Computed values

Al2Ga2Ca (I4/mmm, no. 139) by r2SCAN → energy above hull 0.0 meV/atom, cohesive energy 3.39 eV/atom, states at Fermi level 0.31 per eV per atom, unenhanced Sommerfeld coefficient 3.65 mJ/(mol K²), density 3.94 g/cm³
Hf2CoN2 (I4/mmm, no. 139) by r2SCAN → energy above hull 0.0 meV/atom, cohesive energy 6.96 eV/atom, states at Fermi level 0.18 per eV per atom, unenhanced Sommerfeld coefficient 2.15 mJ/(mol K²), density 12.64 g/cm³, formation energy with spin-orbit coupling -1.552 eV/atom
Al2Ir2Mn2TaTi (P-4m2, no. 115) by r2SCAN → energy above hull 21 meV/atom, cohesive energy 5.72 eV/atom, states at Fermi level 0.05 per eV per atom, unenhanced Sommerfeld coefficient 1.04 mJ/(mol K²), density 11.69 g/cm³, formation energy with spin-orbit coupling -0.658 eV/atom
Zn11ScGe (C2/m, no. 12) by r2SCAN → energy above hull 85 meV/atom, cohesive energy 1.93 eV/atom, states at Fermi level 0.25 per eV per atom, unenhanced Sommerfeld coefficient 7.8 mJ/(mol K²), density 7.05 g/cm³
Ni2YP2 (P4/nmm, no. 129) by r2SCAN → energy above hull 30 meV/atom, cohesive energy 5.10 eV/atom, states at Fermi level 0.30 per eV per atom, unenhanced Sommerfeld coefficient 3.55 mJ/(mol K²), density 6.28 g/cm³
Ti3Ga (Pmmn) by r2SCAN → energy above hull 3 meV/atom, cohesive energy 4.57 eV/atom, states at Fermi level 0.67 per eV per atom, unenhanced Sommerfeld coefficient 6.28 mJ/(mol K²), density 5.45 g/cm³
AuZr (P4/mmm, no. 123) by r2SCAN → energy above hull 76 meV/atom, cohesive energy 5.08 eV/atom, states at Fermi level 0.85 per eV per atom, unenhanced Sommerfeld coefficient 4.02 mJ/(mol K²), density 12.17 g/cm³, formation energy with spin-orbit coupling -0.561 eV/atom
GaPt6La2B (I4mm, no. 107) by r2SCAN → energy above hull 37 meV/atom, cohesive energy 6.07 eV/atom, states at Fermi level 0.15 per eV per atom, unenhanced Sommerfeld coefficient 3.5 mJ/(mol K²), density 13.9 g/cm³, formation energy with spin-orbit coupling -0.932 eV/atom
AlZn2Zr (P4/mmm, no. 123) by r2SCAN → energy above hull 0.0 meV/atom, cohesive energy 3.49 eV/atom, states at Fermi level 0.30 per eV per atom, unenhanced Sommerfeld coefficient 2.84 mJ/(mol K²), density 6.26 g/cm³
LuB4 (P4/mbm, no. 127) by r2SCAN → energy above hull 0.0 meV/atom, cohesive energy 6.42 eV/atom, states at Fermi level 0.09 per eV per atom, unenhanced Sommerfeld coefficient 1.00 mJ/(mol K²), density 7.43 g/cm³ [experiment: density 7.52 g/cm³ (tetragonal)]
RhFeAs (P2_1/m, no. 11) by r2SCAN → energy above hull 141 meV/atom, cohesive energy 4.57 eV/atom, states at Fermi level 0.25 per eV per atom, unenhanced Sommerfeld coefficient 1.74 mJ/(mol K²), density 9.40 g/cm³
HfAgRbTeSeS (P2_1/m, no. 11) by r2SCAN+rVV10 → energy above hull 0.0 meV/atom, cohesive energy 4.39 eV/atom, states at Fermi level 0.06 per eV per atom, unenhanced Sommerfeld coefficient 0.78 mJ/(mol K²), density 6.31 g/cm³, formation energy with spin-orbit coupling -1.228 eV/atom
AgSr2Ba5 (Pbam, no. 55) by r2SCAN → energy above hull 51 meV/atom, cohesive energy 2.12 eV/atom, states at Fermi level 0.86 per eV per atom, unenhanced Sommerfeld coefficient 16.32 mJ/(mol K²), density 3.60 g/cm³
RuThSb2 (P4/nmm, no. 129) by r2SCAN → energy above hull 10 meV/atom, cohesive energy 5.06 eV/atom, states at Fermi level 0.44 per eV per atom, unenhanced Sommerfeld coefficient 4.20 mJ/(mol K²), density 9.89 g/cm³, formation energy with spin-orbit coupling -0.726 eV/atom
CuNi2Sc (P4/mmm, no. 123) by r2SCAN → energy above hull 50 meV/atom, cohesive energy 4.62 eV/atom, states at Fermi level 0.29 per eV per atom, unenhanced Sommerfeld coefficient 2.72 mJ/(mol K²), density 7.36 g/cm³
Ga4Rh2Ru (I4/mmm, no. 139) by r2SCAN → energy above hull 54 meV/atom, cohesive energy 4.63 eV/atom, states at Fermi level 0.51 per eV per atom, unenhanced Sommerfeld coefficient 8.40 mJ/(mol K²), density 9.33 g/cm³
PtWNb14 (Cmmm, no. 65) by r2SCAN → energy above hull 18 meV/atom, cohesive energy 6.60 eV/atom, states at Fermi level 0.90 per eV per atom, unenhanced Sommerfeld coefficient 33.8 mJ/(mol K²), density 9.91 g/cm³, formation energy with spin-orbit coupling -0.114 eV/atom
Mn3YB2 (P6/mmm, no. 191) by r2SCAN → energy above hull 59 meV/atom, cohesive energy 4.68 eV/atom, states at Fermi level 0.58 per eV per atom, unenhanced Sommerfeld coefficient 8.16 mJ/(mol K²), density 6.20 g/cm³
Pt2RuCoLa8 (P2/m, no. 10) by r2SCAN → energy above hull 80 meV/atom, cohesive energy 4.97 eV/atom, states at Fermi level 0.78 per eV per atom, unenhanced Sommerfeld coefficient 22.0 mJ/(mol K²), density 7.05 g/cm³, formation energy with spin-orbit coupling -0.472 eV/atom
Hf4ZnN2 (Cmcm) by r2SCAN → energy above hull 10 meV/atom, cohesive energy 6.45 eV/atom, states at Fermi level 0.26 per eV per atom, unenhanced Sommerfeld coefficient 4.27 mJ/(mol K²), density 12.88 g/cm³, formation energy with spin-orbit coupling -1.238 eV/atom
Zn6Ce2Ge3 (P-62m, no. 189) by r2SCAN → energy above hull 0.0 meV/atom, cohesive energy 3.06 eV/atom, states at Fermi level 0.16 per eV per atom, unenhanced Sommerfeld coefficient 4.1 mJ/(mol K²), density 7.15 g/cm³
Zn2PtPd8 (C2/m, no. 12) by r2SCAN → energy above hull 13 meV/atom, cohesive energy 4.03 eV/atom, states at Fermi level 1.08 per eV per atom, unenhanced Sommerfeld coefficient 27.9 mJ/(mol K²), density 12.13 g/cm³, formation energy with spin-orbit coupling -0.261 eV/atom
IrCa2B (R3m, no. 160) by r2SCAN+rVV10 → energy above hull 34 meV/atom, cohesive energy 5.01 eV/atom, states at Fermi level 0.55 per eV per atom, unenhanced Sommerfeld coefficient 5.16 mJ/(mol K²), density 5.26 g/cm³, formation energy with spin-orbit coupling -0.420 eV/atom
Ir5Rh3 (Pmm2, no. 25) by r2SCAN → energy above hull 11 meV/atom, cohesive energy 6.51 eV/atom, states at Fermi level 0.99 per eV per atom, unenhanced Sommerfeld coefficient 18.72 mJ/(mol K²), density 18.8 g/cm³, formation energy with spin-orbit coupling -0.025 eV/atom